First-principles data

The point defect $\mathrm{Ga_{Ge}}$ in Ge$_2$TeSe (Pm) (site 1a at 0 0 0) was studied in r2SCAN+rVV10 with HSE06 band edges, where its (0/-) charge transition level above the VBM equals 0.00 eV and its (0/-) charge transition level below the CBM equals 0.20 eV.
Within r²SCAN, CaCoRhSi$_2$ (I$\bar{4}$m2) is found to have an absorption cross section per unit volume of a small sphere in water from 400 to 700 nm of 18 μm²/μm³ and an absorption cross section per unit volume of a small sphere in water from 700 to 1350 nm of 6.7 μm²/μm³.
The point defect $\mathrm{F_{O}}$ in CsSb(PO$_4$)$_2$ (P$\bar{3}$) (site 2d at 1/3 2/3 0.15) was studied in r2SCAN with HSE06 band edges, where its unpaired electron count at charge +1 equals 0.00, its unpaired electron count at charge 0 equals 1 and its unpaired electron count at charge -1 equals 0.00.
amorphous Ge31As13Te44Se12 was studied in r²SCAN (remark: a learned potential made the glass), where its static relative permittivity equals 20.901.